First-principles data

Task: estimate the DFT-r2SCAN result for LaMg2Ge in P4/mmm.
Answer: unscreened Drude plasma energy 4.87 eV, lowest plasmon energy ħω_pl 12.76 eV, −ε′/ε″ (633 nm) 0.36, solar absorptivity of the opaque material 40 %, visible light transmission (VLT) through a 10 nm film 25 % and width of the photon-energy range with hyperbolic dispersion 0.00 eV

Task: estimate the r2SCAN+U result for Sr2YFeO5 in Cmc21.
Answer: band-gap shift per unit pressure -16.1 meV/GPa, computed volume deformation potential of the band gap a_V 1.50 eV, computed dE_g^dir/d ln V 1.50 eV, d ln M/d ln V 0.04 and incompressibility K 92.8 GPa

Q: What does DFT-HSE06 give for a-Te-As-Ge-Se (39 at.% As, 17 at.% Ge and 4.8 at.% Se, balance Te) (remark: a learned potential made the glass)?
A: The computed electronic band gap ignoring tail states is 1.443 eV.

Task: estimate the r2SCAN+rVV10 result for orthorhombic Pt2Ge3 (100) grown on A15 Cr3Si (110).
Answer: ideal work of separation 4.60 J/m², d_min (film–substrate) 2.42 Å and work function difference (film minus the substrate) 0.505 eV

Task: estimate the DFT-r2SCAN result for β-silver metavanadate in Cm (remark: signs depend on the cell's orientation).
Answer: electro-optical coefficient r31 -1.57 pm/V, electro-optical coefficient r62 0.66 pm/V, electro-optical coefficient r51 0.64 pm/V, electro-optical coefficient r42 -0.58 pm/V, electro-optical coefficient r33 -0.56 pm/V and electro-optical coefficient r21 -0.15 pm/V

Q: What does DFT-r2SCAN give for Sr4Ca3Pt2 in C2/m?
A: The 5d-projected electron count per Pt site in the occupied bands is 9.6 and the barycentre of the filled part of the Pt 5d band referenced to the Fermi energy is -2.92 eV.

Q: What does DFT-r2SCAN give for MgSc8(SH)6S10 in C2?
A: The mass per unit volume is 2.41 g cm⁻³, the energy relative to competing phases is 51 meV per atom and the cohesive energy is 4.59 eV per atom.

Q: What does DFT-PBEsol give for Y4AuZn in P4/mmm (-1.2% biaxial strain in the (001) plane)?
A: The atomic volume is 25.1 Å³/atom.

Task: estimate the DFT-r2SCAN result for SrAl2TeO6 in C2/c (300 K).
Answer: lattice thermal conductivity 5.6 W m-1 K-1, k_L (no isotope scattering) 5.6 W m-1 K-1, lattice thermal conductivity including grain-boundary scattering (100 nm grains) 3.7 W m-1 K-1, lattice thermal diffusivity 2.6 mm²/s, volumetric heat capacity at constant volume 2.16 MJ/(m³ K) and heat-capacity-weighted anharmonic phonon linewidth as a percentage of frequency 1.7

Task: estimate the r2SCAN+D3(BJ) result for bismuth sulfobromide in P21/m (+0.8% biaxial strain parallel to (100)).
Answer: strain energy 0.363 meV per atom and average in-plane stress (σ_xx + σ_yy)/2 (tensile > 0) 0.235 GPa

Q: What does r2SCAN+rVV10 give for SrHgPaBr6 in P-31c?
A: The energy above the convex hull is 103 meV per atom, the cohesive energy is 3.69 eV per atom, the mass per unit volume is 4.56 g cm⁻³ and the ΔE_f with SOC is -1.629 eV per atom.

Q: What does HSE06 with spin–orbit coupling give for electrons in the conduction band of K3BAs2 in C2/c?
A: The (PF/τ)_max (300 K) is 13 ×10¹⁰ W/(m K² s) and the (PF/τ)_max (600 K) is 31 ×10¹⁰ W/(m K² s).

Task: estimate the r2SCAN-L result for Zr2InN in R-3m.
Answer: computed E_g 0.00 eV

Q: What does DFT-HSE06 give for Na3LiCoTeO6 in C2?
A: The magnitude of the largest Co magnetic moment within atomic spheres is 2.64 μ_B.

Q: What does DFT-r2SCAN give for CoPdGe2 in Pmc21 (1 + 1 superlattice)?
A: The density of states within about 0.4 eV of the Fermi energy is 0.320 states/eV per atom.

Q: What does r2SCAN+U+rVV10 shifted to the HSE06 gap give for MoN2F4 in P-1?
A: The principal refractive index at 589 nm (axis inclined 56° to c) is 1.47, the n (λ = 589 nm, E at 22° to a) is 1.67 and the refractive index at 589 nm for light polarized at 32° to b is 1.75.